Simulation summary

| formula | symmetry | functional | μ₀M_spin [T] |
|---|---|---|---|
| orthorhombic Cs$_2$MnSe$_3$ | #63 | r2SCAN + SOC | 0.18 |
| orthorhombic Rb$_2$CuClF$_3$ | #41 | r2SCAN + SOC | 0.08 |